First-principles data

Ni3GaSi2 (P6/mmm) by r2SCAN meta-GGA -> volume of the unit cell (Z = 1) 77.54 Å³, volume per atom 12.92 Å³
Pb2Sn2SeS3 (Fmm2) by PET-OMAD-S (machine-learned potential) -> volume of the unit cell 817.5 Å³, number of atoms in the cell 32, volume per atom 25.55 Å³
Rb4CdMn3F12 (Cmmm) by PBE+U -> volume of the unit cell (Z = 2) 663.2 Å³
K2PdP2 (Cmcm) by HSE06 hybrid DFT -> volume of the unit cell (Z = 4) 535.8 Å³, volume per atom 26.79 Å³
U2O5 (C2/c) by r2SCAN meta-GGA -> volume of the unit cell 449.1 Å³, number of atoms in the cell 28
Cd2SiTe4 (I-42m) by r2SCAN+rVV10 -> volume of the unit cell 474.7 Å³, number of formula units Z 2, volume per atom 33.91 Å³
Ca3N2 (P-3m1) by r2SCAN meta-GGA -> volume of the unit cell 85.65 Å³, number of atoms in the cell 5
WVC2 (P31m) by DFT (PBEsol) -> volume of the unit cell (12 atoms) 123.6 Å³
Li3BiBrCl5 (P1) by DFT (PBEsol) -> volume of the unit cell 230.7 Å³, number of atoms in the cell 10
V9Nb2 (C2/m) by PET-MAD-S 1.6 (machine-learned potential) -> volume of the unit cell 317.8 Å³, number of formula units Z 2, volume per atom 14.44 Å³
ScInAlN3 (P-3m1) by DFT-LDA -> volume of the unit cell 124.7 Å³, number of formula units Z 2
AlSn4 (Ccce) by SevenNet-0 (machine-learned potential) (remark: doubtful: it relaxed to a cell whose proportions differ from the given one's by over 8%) -> volume of the unit cell 544.2 Å³, number of formula units Z 4, volume per atom 27.21 Å³
Mn2Ir3Ni3 (P4mm) by DFT (PBEsol) -> volume of the unit cell (Z = 1) 97.55 Å³
(NH4)4P4S8·2H2O (Pbam) by r2SCAN+rVV10 -> volume of the unit cell 985.7 Å³, number of formula units Z 2
Ca3SnO5 (I4/mcm) by DFT-LDA -> volume of the unit cell 470.6 Å³, number of formula units Z 4, volume per atom 13.07 Å³
SrTa2O6 (C2/c) by r2SCAN+rVV10 -> volume of the unit cell 458.3 Å³, number of atoms in the cell 36
Cs2NaGaBr6 (Fm-3m) by TM -> volume of the unit cell 1267 Å³, number of atoms in the cell 40
WZ InP by GFN1-xTB (tight binding) -> volume of the unit cell 106.8 Å³, number of atoms in the cell 4
WPF (P-6m2) by PBE+D3(BJ) -> volume of the unit cell 88.41 Å³, number of formula units Z 2
In4S4TeSe (Imm2) by PET-OMAD-S (machine-learned potential) -> volume of the unit cell (20 atoms) 616.8 Å³
LaIr2GeSi (I4mm) by r2SCAN meta-GGA -> volume of the unit cell 182.3 Å³, number of atoms in the cell 10
V5Te8 (C2/m) by PET-OMat-S (machine-learned potential) -> volume of the unit cell 645.5 Å³, number of formula units Z 2
BeZn2O3 (Imm2) by DFT (PBEsol) -> volume of the unit cell 118.7 Å³, number of formula units Z 2
AuAgI2 (R3m) by DFT (PBEsol) -> volume of the unit cell (hexagonal axes) 394.7 Å³, number of formula units Z 3